DFT results

- Nb3WS6 (#182): r2SCAN meta-GGA states at Fermi level with spin-orbit coupling 0.20 per eV per atom, cohesive energy with spin-orbit coupling 5.54 eV/atom
- F-43m GaN(110) on I4/mmm Ba2PbO4(110), fit 2: r²SCAN+rVV10 work of separation 1.27 J/m², shortest distance across 1.88 Å, interface dipole 1.60 eV
- In3GaAlSb5 (#160), +3% shear strain between [0001] and [1-100]: GGA-PBEsol lowest optical phonon at the zone centre (negative if imaginary) 25.91 cm⁻¹
- C8H10FeN4O6S2 (#2): r²SCAN+rVV10 elastic constant (C44) 22.0 GPa, elastic constant (C55) 19.0 GPa, elastic constant (C66) 26.7 GPa, elastic constant (C14) -0.3 GPa, elastic constant (C15) -7.1 GPa, elastic constant (C16) -23.8 GPa
- Ca2SiB2O7 (#113), B vacancy (VB): r²SCAN with HSE06 band edges (remark: further charges may be stable) emission width at 300 K (hole capture at charge -3) 0.73 eV
- film of tetragonal CuGaTe2(110) on chalcopyrite CuInTe2(110): r²SCAN+rVV10 with dielectric-dependent hybrid r²SCAN band edges valence offset (film less substrate) 0.04 eV
- ScGaAl2N4 (#99): r2SCAN meta-GGA lowest optical phonon at the zone centre (negative if imaginary) 151.9 cm⁻¹, mean lattice thermal conductivity at 300 K 7.097 W/(m K), lattice thermal conductivity across the c axis at 300 K 7.674 W/(m K), lattice thermal conductivity along the c axis at 300 K 5.944 W/(m K), mean lattice thermal conductivity at 300 K with a single isotope of each element 7.106 W/(m K)
- hexagonal elpasolite Cs2NaGaF6, electron carriers: HSE06 with spin–orbit coupling Seebeck coefficient at 900 K (doping 1e+18 per cm³) -542 μV/K, Seebeck coefficient at 900 K (doping 1e+19 per cm³) -345 μV/K, Seebeck coefficient at 900 K (doping 1e+20 per cm³) -161 μV/K
- TiZnSb (P4/nmm): r2SCAN meta-GGA mean interband ε2 from 800 to 2500 nm 15
- NbAgAu4 (P4/mmm): r2SCAN meta-GGA elastic constant (C11) 179 GPa, elastic constant (C12) 124 GPa, elastic constant (C13) 144 GPa, elastic constant (C33) 173 GPa, elastic constant (C44) 49.0 GPa, elastic constant (C66) 30.6 GPa
- Sr2ZnSb2 (#72): r²SCAN+rVV10 gap slope with pressure -38.0 meV/GPa, calculated gap slope with log volume 1.57 eV, calculated least direct gap slope with log volume 1.28 eV, hydrostatic bulk modulus 41.4 GPa
- Ge6Se5Te (#12), +3% uniaxial strain along [100]: r2SCAN meta-GGA (remark: doubtful: the cells may differ in a second way, such as a distortion that only some of them made, so their differences needn't come from the stated change) mean transverse strain -1.152 %
- Ba3Sr4Ca (#71): r2SCAN meta-GGA net moment 0.04 μB per atom
- Cu2ZnSiS4 (#31), valence-band holes: HSE06 with spin–orbit coupling Seebeck coefficient at 300 K (doping 1e+18 per cm³) 509 μV/K, Seebeck coefficient at 300 K (doping 1e+19 per cm³) 314 μV/K, Seebeck coefficient at 300 K (doping 1e+20 per cm³) 141 μV/K, Seebeck coefficient at 300 K (doping 1e+21 per cm³) 58 μV/K
- AgCuHgSnSe4 (#39): DFT-LDA energy of formation -0.11 eV per atom
- La2NiIrZn4 (#38): r2SCAN meta-GGA mean Bader basin volume (La) 22.1 Å³, mean Bader basin volume (Ni) 16.2 Å³, mean Bader basin volume (Ir) 23.6 Å³, mean Bader basin volume (Zn) 17.3 Å³